DFT-PBEsol predicts that LuGaF6 in No. 148 has a conventional cell volume (hexagonal axes, 24 atoms) of 361.9 Å³.

AM05 predicts that zinc-blende SiGe in F-43m has a unit cell volume of 172.1 Å³ and a number of formula units Z of 4.

r2SCAN+U predicts that Cs11LiMn4O16 in No. 121 has a volume of the unit cell of 1373 Å³ and a number of atoms in the cell of 64.

DFT-r2SCAN gives Ta6RhAu in No. 200 a volume of the conventional unit cell (8 atoms) of 138.5 Å³ and a volume per atom of 17.31 Å³.

r2SCAN+rVV10 gives Ba4Ga2Bi3P3 in Ama2 a unit cell volume of 1521 Å³ and a number of formula units Z of 4.

DFT-r2SCAN predicts that TaGa2 in No. 141 has a unit cell volume of 383.0 Å³, a number of formula units Z of 8 and a volume per atom of 15.96 Å³.

DFT-HSE06 gives CuAsTe2 in P3m1 a unit cell volume (4 atoms) of 103.0 Å³.

r2SCAN+D3(BJ) gives Au2AsPO8 in C2 a unit cell volume (24 atoms) of 338.7 Å³.

MACE-MPA-0+D3(BJ) (machine-learned potential) predicts that SrCa2O3 in No. 164 has a cell volume V of 88.92 Å³, a number of formula units Z of 1 and a volume per atom of 14.82 Å³.

DFT-PBEsol predicts that ZrTaPtZn in P4mm has a unit-cell volume of 67.98 Å³ and a number of formula units Z of 1.

r2SCAN+rVV10 predicts that KAgScCl5 in No. 15 has a conventional cell volume of 845.8 Å³ and a number of formula units Z of 4.

MACE-MPA-0 (machine-learned potential) predicts that FeGa2Te4 in No. 111 has a unit cell volume (Z = 1) of 218.7 Å³ and a volume per atom of 31.24 Å³.

PET-MAD-S 1.6 (machine-learned potential) predicts that Mg14AlBi in No. 187 has a unit cell volume (Z = 1) of 361.8 Å³.

r2SCAN+D3(BJ)-ATM gives Sc2BN3 in No. 12 a volume of the unit cell (24 atoms) of 255.9 Å³ and a volume per atom of 10.66 Å³.

MACE-MPA-0 (machine-learned potential) gives CoNiIr4 in No. 123 a unit cell volume (6 atoms) of 80.76 Å³ and a volume per atom of 13.46 Å³.

DFT (LDA) gives Nb2AgC in No. 194 a conventional cell volume of 114.9 Å³, a number of formula units Z of 2 and a volume per atom of 14.37 Å³.

PET-OMAD-S (machine-learned potential) predicts that Ba2TlNbO6 in R-3 has a unit cell volume (hexagonal axes, 30 atoms) of 443.7 Å³.

r2SCAN+rVV10 gives PdTeBr2 in No. 2 a unit cell volume of 214.6 Å³, a number of formula units Z of 2 and a volume per atom of 26.82 Å³.

DFT (LDA) predicts that KLaTe2 in No. 166 has a unit-cell volume (hexagonal axes) of 431.4 Å³, a number of formula units Z of 3 and a volume per atom of 35.95 Å³.

DFT-PBEsol gives AgPt2ScO4 in No. 71 a unit cell volume of 191.4 Å³, a number of formula units Z of 2 and a volume per atom of 11.96 Å³.

DFT-r2SCAN predicts that KCa2Tl in No. 225 has a volume of the unit cell of 526.9 Å³ and a number of atoms in the cell of 16.

DFT-HSE06 gives caesium tetrachlorocuprate in No. 62 a unit cell volume (28 atoms) of 971.0 Å³.

DFT-PBE predicts that Ti3Pt3Ge2Si in I-4m2 has a volume of the conventional unit cell (18 atoms) of 317.3 Å³ and a volume per atom of 17.63 Å³.

EAM (force field) gives CoPt2Ni3 in C2/m a unit-cell volume (12 atoms) of 143.4 Å³.